crystal	symmetry	functional	elastic constant (C11) [GPa]	elastic constant (C12) [GPa]	elastic constant (C13) [GPa]	elastic constant (C33) [GPa]	elastic constant (C44) [GPa]
LiCdBO₃	P6̄	DFT-r2SCAN	191	75.9	57.2	132	11.1